## RuNb3(PO4)6 (space group No. 146)
DFT (r2SCAN) results
CBM effective mass: 30.00 mₑ

## Ba2Ga2O5 (space group C2/m)
EV93 results
CBM effective mass: 0.39 mₑ

## SnSe (space group No. 11)
HISS results
CBM effective mass: 0.18 mₑ

## ScNbIr2Sb2 (space group No. 31)
DFT (r2SCAN) results
CBM effective mass: 0.65 mₑ

## Li3In3RhO8 (space group No. 166)
DFT (r2SCAN) results
CBM effective mass: 2.60 mₑ

## RbPbBiBr6 (space group No. 163)
r2SCAN+rVV10 results
CBM effective mass: 0.73 mₑ

## ordered Cd0.5Zn0.5S (space group No. 156), +2% biaxial strain in the (0001) plane
DFT-PBEsol results
CBM effective mass: 0.14 mₑ

## CH6F6N3P (space group No. 166)
r2SCAN+rVV10 results
CBM effective mass: 0.76 mₑ